Calculated properties

formula, space group, theory, shortest distance from P to its first shell of neighbours [Å], longest distance from P to its first shell of neighbours [Å]
AgP2, P21/c, r²SCAN, 2.198, 2.692